Calculated properties

According to DFT (r2SCAN), CaBaSe2O6 (No. 148) has a unit cell volume (hexagonal axes) of 503.0 Å³, a number of formula units Z of 3 and a volume per atom of 16.77 Å³.

At the PET-MAD-S 1.6+D3(BJ) (machine-learned potential) level, Sb2S3 (No. 31) shows a unit cell volume of 292.9 Å³ and a number of atoms in the cell of 10.

According to DFT-PBE, BaTe2S (No. 113) has a unit cell volume of 274.5 Å³ and a number of atoms in the cell of 8.

According to DFT (LDA), In3YSb2Te6 (Cm) has a unit cell volume (Z = 2) of 757.8 Å³ and a volume per atom of 31.57 Å³.